According to DFT-PBE, BeMg2O3 (Imm2) has a volume of the conventional unit cell (12 atoms) of 123.6 Å³. According to DFT-PBE, FeTeSe (Pmn2₁) has a unit-cell volume of 113.8 Å³ and a number of atoms in the cell of 6. At the DFT (r2SCAN) level, HfW5N6 (P-6m2) shows a unit cell volume (Z = 1) of 124.3 Å³. At the DFT-PBE level, CoPt3 (Pm-3m) shows a unit cell volume of 58.68 Å³, a number of formula units Z of 1 and a volume per atom of 14.67 Å³.